Computed values

Compound; Symmetry; Case; Functional; Result
L12 Pt3Mn; Pm-3m; +2% (111) biaxial strain; PBEsol+DMFT; "largest lasting moment of a d shell in the paramagnet 4.002 μB; largest instantaneous moment of a d shell 4.103 μB"
Co3Ir3Ta2; Pm; using the Mo2Ir3Co3 cell parameters; PBEsol+DMFT; "largest lasting moment of a d shell in the paramagnet 0.285 μB; largest instantaneous moment of a d shell 1.481 μB; mass enhancement of the quasiparticles 1.345"